DFT results

| compound | space group | theory | remark | result |
|---|---|---|---|---|
| Mn2Ti2F15 | P2_1, monoclinic | r2SCAN+U+rVV10 | - | unit cell volume 564.3 Å³; number of atoms in the cell 38 |
| CdPTe3 | R-3, rhombohedral | rev-vdW-DF2 | - | cell volume V (hexagonal axes) 905.0 Å³; number of atoms in the cell 30; volume per atom 30.17 Å³ |
| TbRhBi | P-62m | DFT (r2SCAN) | - | unit cell volume 200.2 Å³; number of formula units Z 3 |
| WTe2 | Pnma | HSE06+D3(BJ) | doubtful: the cell's symmetry or starting geometry may have kept it from a lower structure | unit cell volume (Z = 4) 285.6 Å³; volume per atom 23.80 Å³ |
| Ta4Pt2CoNiCu4Al4 | I-42m, tetragonal | SG4 | - | unit cell volume 449.0 Å³; number of atoms in the cell 32; volume per atom 14.03 Å³ |
| cubic aluminum antimonide | - | PBE+D4 | - | unit-cell volume (8 atoms) 233.0 Å³ |
| copper(I) telluride | Fm-3m, cubic | SevenNet-l3i5 (machine-learned potential) | - | volume of the conventional unit cell 232.2 Å³; number of atoms in the cell 12; volume per atom 19.35 Å³ |
| BaSrIn4P4 | P-3m1, trigonal | PET-OMat-S (machine-learned potential) | - | cell volume 278.0 Å³; number of atoms in the cell 10 |
| In5P3Te3 | Pc, monoclinic | r2SCAN+rVV10 | - | unit cell volume (22 atoms) 655.6 Å³ |
| Hf2VZn | P4/mmm | DFT (r2SCAN) | - | cell volume (4 atoms) 71.44 Å³; volume per atom 17.86 Å³ |
| Ga3AlSb2As2 | Pmm2 | DFT (r2SCAN) | - | cell volume 206.5 Å³; number of formula units Z 1 |
| BaAs2O6 | P-31m, trigonal | hybrid DFT (HSE06) | - | cell volume 120.9 Å³; number of formula units Z 1 |